DFT results

Within DFT (r2SCAN), Zr2Ir4GaSi3 (P-4m2, #115) is found to have an imaginary dielectric function ε2 (interband only) at 3 eV of 21 and an imaginary dielectric function ε2 (interband only) at 5 eV of 10.

Within DFT (r2SCAN), SrHfRh (P4/nmm, #129) is found to have an imaginary dielectric function ε2 (interband only) at 3 eV of 9.6 and an imaginary dielectric function ε2 (interband only) at 5 eV of 5.7.